{"compound": "Mg₂HgZnSe₄", "space_group": "#160", "method": "GGA-PBEsol", "unit cell volume (hexagonal axes) [Å³]": 620.2, "number of formula units Z": 3}